First-principles data

Bi$_3$Ga$_5$O$_{12}$ (space group Ia$\bar{3}$d, no. 230) | DFT (r2SCAN) (remark: with most of the surface rearranged) | average surface energy of the equilibrium crystal shape 1.06 J/m^2 | degree of flatness of the equilibrium particle shape 1 | elongation of the equilibrium crystal shape 1 | particle sphericity from the Wulff construction 0.97 | formation energy at a particle size of 5 nm -1.680 eV atom⁻¹
Hf3HgB5 (space group P-3m1) | DFT (r2SCAN) | average surface energy of the equilibrium crystal shape 1.79 J/m^2 | dominant facet family's share of the equilibrium crystal shape (ECS) area 52 % | degree of flatness of the equilibrium particle shape 2.77 | elongation of the equilibrium crystal shape 1 | formation energy at a particle size of 5 nm -0.700 eV atom⁻¹
Cs$_2$SiTe$_3$ (space group C2/m, no. 12) | r2SCAN+rVV10 | average surface energy of the equilibrium crystal shape 0.20 J/m^2 | dominant facet family's share of the equilibrium crystal shape (ECS) area 42 % | degree of flatness of the equilibrium particle shape 1.14 | elongation of the equilibrium crystal shape 1.21 | particle sphericity from the Wulff construction 0.90 | formation energy at a particle size of 5 nm -0.773 eV atom⁻¹